DFT results

Crystal, Symmetry, Theory, Reciprocal of the direction-averaged inverse hole effective mass [m_0]
GaNbO4, I41md, DFT (r2SCAN), 1.877